First-principles data

PET-MAD-S 1.6+D3(BJ) (machine-learned potential) predicts that SiGe3C4 (space group Cm) has an energy of mixing ΔE_mix (reference states: SiC and GeC, both in space group P63mc) of 8.380 meV atom⁻¹.